Computed values

| crystal | symmetry | method | remark | result |
|---|---|---|---|---|
| BiCrHfO6 | P42nm | r²SCAN+U | - | cell volume 217.6 Å³; number of formula units Z 2; volume per atom 12.09 Å³ |
| Ti2PtNiGe2 | R3m | PBEsol | - | volume of the conventional unit cell (hexagonal axes) 287.4 Å³; number of atoms in the cell 18 |
| AlLaSi2 | P-3m1 | SevenNet-l3i5 (machine-learned potential) | - | conventional cell volume (8 atoms) 172.8 Å³; volume per atom 21.60 Å³ |
| Au2TeS | Cm | r2SCAN | - | cell volume V (8 atoms) 207.4 Å³; volume per atom 25.92 Å³ |
| Ag3Ni2 | I4/mmm | HSE06 | doubtful: the cell isn't fully relaxed | unit cell volume (10 atoms) 154.8 Å³; volume per atom 15.48 Å³ |
| Al4CuIr2Pt | C222 | HSE12s | - | cell volume 218.2 Å³; number of formula units Z 2 |
| AgBa2Cu2 | R-3m | SOGGA | - | volume of the unit cell (hexagonal axes, Z = 3) 475.4 Å³; volume per atom 31.69 Å³ |
| Cd3Mg2S5 | I-4m2 | CHGNet 0.3.0 (machine-learned potential) | - | unit cell volume 499.5 Å³; number of formula units Z 2 |
| NbNdO6Ti | P3 | r²SCANh | - | unit cell volume (9 atoms) 118.1 Å³ |
| BaPd2Si | P63/mmc | r2SCAN | - | unit cell volume 182.3 Å³; number of formula units Z 2 |
| Sb2Sr | P21/m | r²SCAN+rVV10 | - | conventional cell volume 191.0 Å³; number of atoms in the cell 6 |
| Ag4CuPd5 | P4/mmm | PET-OMat-S (machine-learned potential) | - | unit cell volume 159.1 Å³; number of atoms in the cell 10; volume per atom 15.91 Å³ |